formula  symmetry  case  theory  volume [Å³/atom]
NiWSiO6  P1  -  r2SCAN+U  11.7
Nb₇Cu  I4/mmm  -  GFN1-xTB (tight binding)  18.4
Sc₇Ni₂Ga  Cmc2₁  -  r²SCAN  20.7
Ca₂Mg₅Zn₅  Pmmm  -  r²SCAN  21.0
Al₄NPAs₂  P4̄2m  +2% biaxial strain in the (001) plane  r²SCAN  18.8
CaZrSeO₆  P312  -1.6% biaxial strain in the (11-20) plane  HSE  12.6
InGaPAs  Pmm2  -  r²SCAN  24.2
Hf₃Mn₂Pd  P4/mmm  -  r2SCAN-L  16.5
InGaV₂O₈  P1̄  -  PET-OMAD-S (machine-learned potential)  10.4
FeNi₄  Immm  -  r²SCAN  10.8
Sc₃ZrBi₂  P4̄m2  -  r²SCAN  24.5
RbCeMnS3  Cmcm  -  r2SCAN+rVV10  27.6
Hf2TaVS4Se4  C2/m  -  rVV10  22.6
AuSnBi  F-43m  -  r²SCAN  27.2
ScNi₈P₂  C2/m  -  r²SCAN  11.6
SrCaO₂  R3̄m  1 + 1 superlattice  r²SCAN  15.5